| crystal | space group | theory | remark | net magnetic moment [μB per formula unit] |
|---|---|---|---|---|
| tetragonal SnErO | P4/nmm | HSE | another spin order may be lower | 3.03 |
| MoMn2B4 | Immm | r²SCAN | - | 4.25 |
| KIn2PS2 | P-4m2 | r2SCAN+rVV10 | - | 0.00 |
| TiCo2Sn | P4/mmm | DFT-LDA | other calculations of this phase find no net moment | 1.26 |
| triclinic GaZn3AgS5 | P1 | HSE | - | 0.00 |
| orthorhombic Rh3Os4B4 | Fmmm | GGA-PBE | - | 0.00 |
| ReGaAl2 | P42/mnm | r²SCAN | - | 0.00 |
| trigonal YbSr6Ba2S9 | P-31m | r2SCANh | - | 0.00 |
| tetragonal aluminum arsenide | P42/mnm | r2SCAN+rVV10 | - | 0.00 |
| wurtzite-derived MoZn3N4 | - | r2SCAN+D4 | - | 0.00 |
| tetragonal Bi2CuCa | P4/nmm | r2SCAN+rVV10 | - | 0.00 |
| monoclinic Mn3Co3Ni8O16 | C2/m | r2SCAN+U | - | 12.0 |
| hexagonal CrSr3N3 | P63/m | r²SCAN | - | 0.00 |
| FeCo4Ni2 | Cm | GGA-PBEsol | another spin order may be lower | 10.04 |
| monoclinic VLi5OF5 | C2/m | r2SCAN+U | - | 0.00 |
| tetragonal DyNaO2 | I41/amd | r²SCAN | 4f moments left out | 0.00 |
| monoclinic Cu16Bi7SeO32 | C2 | r2SCAN+U | the magnetic order is undecided | 3.00 |
| rhombohedral PbCs2B6O12 | R-3c | r2SCAN+rVV10 | - | 0.00 |
| Cs2Fe2O3F2 | R32 | r²SCAN | - | 0.00 |
| RuFe2Pd | P4/mmm | SCAN | not the ground state | 8.11 |
| tetragonal Ga4Ni5Mn | P4/mmm | PBEsol+SOC | another spin order may be lower | 4.20 |
| tetragonal Mn2Be2Zn9As2Te10 | P-4m2 | r2SCAN+rVV10 | - | 0.00 |
| rhombohedral Zr2Se3 | R-3m | r2SCAN+D4 | - | 0.00 |
| triclinic ZrAs2O5 | P-1 | r2SCAN+rVV10 | - | 0.00 |
| trigonal HgNbTiB3 | P-3m1 | r²SCAN | - | 0.00 |
| orthorhombic CaSr11Ba24O36 | Pmm2 | r2SCAN0 | - | 0.00 |
| tetragonal Ni2TbSi2 | I4/mmm | GGA-PBEsol | other calculations of this phase find no net moment | 6.05 |
| monoclinic CsRb3Zn2O5 | Cm | r²SCAN | - | 0.00 |
| rhombohedral BiDySe3 | R3m | rev-vdW-DF2 | 4f moments left out | 0.00 |
| orthorhombic NiTiHf | Cmcm | r²SCAN | - | 0.00 |
| SbF3 | R-3 | r2SCAN+D4 | - | 0.00 |
| monoclinic SnCuCs2TeSe3 | Cm | optB88-vdW | - | 0.00 |